Calculations on Am2LiO3 in Immm with r2SCAN yield a ΔE_hull of 4 meV atom⁻¹, a cohesive energy of the solid of 5.22 eV atom⁻¹, a DOS at the Fermi level of 0.67 per eV per atom, an unenhanced Sommerfeld coefficient γ of 9.48 mJ/(mol K²), a calculated density of 11.18 g/cc and a formation enthalpy with spin-orbit coupling of -2.796 eV atom⁻¹.
Calculations on TiNbIn2 in P4/mmm with r2SCAN yield a ΔE_hull of 33 meV atom⁻¹, a cohesive energy of the solid of 4.15 eV atom⁻¹, a DOS at the Fermi level of 0.49 per eV per atom, an unenhanced Sommerfeld coefficient γ of 4.64 mJ/(mol K²) and a calculated density of 8.01 g/cc.
With r2SCAN, we obtain for Pd5HfAs in P4/mmm a ΔE_hull of 0.0 meV atom⁻¹, a cohesive energy of the solid of 4.93 eV atom⁻¹, a DOS at the Fermi level of 0.39 per eV per atom, an unenhanced Sommerfeld coefficient γ of 6.51 mJ/(mol K²), a calculated density of 11.48 g/cc and a formation enthalpy with spin-orbit coupling of -0.681 eV atom⁻¹.
With r2SCAN, we obtain for ZnPdTi in P-62m a ΔE_hull of 36 meV atom⁻¹, a cohesive energy of the solid of 3.91 eV atom⁻¹, a DOS at the Fermi level of 0.61 per eV per atom, an unenhanced Sommerfeld coefficient γ of 4.35 mJ/(mol K²) and a calculated density of 8.15 g/cc.
Calculations on In2Fe in Fmmm with PBEsol+DMFT (remark: not the ground state) yield a Sommerfeld coefficient of 57.00 mJ/(mol K²).
Calculations on AlIrRhFe in F-43m with r2SCAN yield a ΔE_hull of 3 meV atom⁻¹, a cohesive energy of the solid of 5.89 eV atom⁻¹, a DOS at the Fermi level of 0.53 per eV per atom, an unenhanced Sommerfeld coefficient γ of 5.00 mJ/(mol K²), a calculated density of 11.67 g/cc and a formation enthalpy with spin-orbit coupling of -0.669 eV atom⁻¹.
With r2SCAN, we obtain for PdMo3N in Pm-3m a ΔE_hull of 113 meV atom⁻¹, a cohesive energy of the solid of 5.29 eV atom⁻¹, a DOS at the Fermi level of 0.72 per eV per atom, an unenhanced Sommerfeld coefficient γ of 8.50 mJ/(mol K²) and a calculated density of 9.97 g/cc.
Calculations on RhTa in P2_1/m with PBEsol+DMFT yield a Sommerfeld coefficient of 3.044 mJ/(mol K²).